Co₂Be (space group Pnma, No. 62) was studied in r²SCAN, where its density equals 7.16 g/cm^3, its cohesion energy equals 4.46 eV atom⁻¹ and its N(EF) equals 0.70 per eV per atom. Within r²SCAN, CrFe₂Ni₉ (space group P4/mmm, No. 123) is found to have a density of 8.75 g/cm^3. When Y (P63/mmc) is measured, the density is 4.472 g/cm³ (293 K) and the cohesive energy is 422 kJ/mol (sublimation enthalpy). face-centered cubic yttrium (NSP calculation) was studied in r2SCAN+rVV10, where its density equals 4.51 g/cm^3, its cohesion energy equals 4.26 eV atom⁻¹ and its N(EF) equals 1.599 per eV per atom. Within r2SCAN+rVV10, BaSrCuGa (space group R3m, No. 160) is found to have a density of 4.27 g/cm^3. CaCdHf₂O₆ (space group R3, No. 146) was studied in r²SCAN, where its density equals 7.54 g/cm^3, its formation energy with respect to competing phases equals 24 meV per atom and its cohesion energy equals 6.49 eV atom⁻¹. Hf₂Mn₃Si (space group P6₃/mmc, No. 194) was studied in r²SCAN, where its density equals 10.11 g/cm^3, its formation energy with respect to competing phases equals 49 meV per atom, its cohesion energy equals 4.92 eV atom⁻¹ and its N(EF) equals 0.65 per eV per atom. skutterudite CePt₄Ge₁₂ was studied in r²SCAN, where its density equals 9.21 g/cm^3. Within r2SCAN+rVV10, glassy silicon aluminum oxynitride (Al/(Si+Al) = 0.35, N/(N+O) = 0.22) (remark: a learned potential made the glass) is found to have a density of 2.730 g/cm^3, a Young's modulus E of 131.028 GPa, a mean cationic coordination number ⟨CN⟩ of 4.110, a mean bond length of 1.719 Å and an energy of formation ΔEf of -2.544 eV atom⁻¹. Within r²SCAN, Pt₄InBiTe₂ (space group P6̄m2, No. 187) is found to have a density of 13.01 g/cm^3, a formation energy with respect to competing phases of 92 meV per atom, a cohesion energy of 4.33 eV atom⁻¹ and a N(EF) of 0.48 per eV per atom. Within r²SCAN, BaRu2SbP (space group I4mm) is found to have a density of 7.277 g/cm^3, an avg. NN distance rNN of 2.603 Å, a cell length a of 4.171 Å, a c of 12.91 Å and a mean distance between the antimony site and the 4 closest atoms of 2.587 Å. Nb₃Be₃C (space group Fd3̄m, No. 227) was studied in r²SCAN, where its density equals 5.93 g/cm^3, its formation energy with respect to competing phases equals 128 meV per atom, its cohesion energy equals 5.75 eV atom⁻¹ and its N(EF) equals 0.55 per eV per atom. glassy Zn₀.₆₄Ge₀.₃In₀.₀₆O₁.₃₃ was studied in r2SCAN+rVV10 (remark: a learned potential made the glass), where its density equals 5.43 g/cm^3. Within r²SCAN, BaHfWO6 (space group P-1) is found to have a density of 6.78 g/cm^3 and a cohesion energy of 6.83 eV atom⁻¹. Sc₂AlGaN₄ (space group R3m, No. 160) was studied in r²SCAN, where its density equals 4.986 g/cm^3, its avg. NN distance rNN equals 2.144 Å, its cell length a equals 3.064 Å, its c equals 29.81 Å and its mean distance between the aluminum site and the 6 closest atoms equals 2.099 Å. Within r²SCAN, Ba4Ta2S9 (space group P321) is found to have a density of 4.77 g/cm^3, a formation energy with respect to competing phases of -16 meV per atom and a cohesion energy of 5.29 eV atom⁻¹. Within a learned potential, glassy silicon lanthanum titanium oxynitride (La/(Si+La+Ti) = 0.42, Ti/(Si+La+Ti) = 0.09, N/(N+O) = 0.36) is found to have a density of 4.624 g/cm^3, an atomic density of 70.369 atoms/nm³ and a mean cationic coordination number of 5.448.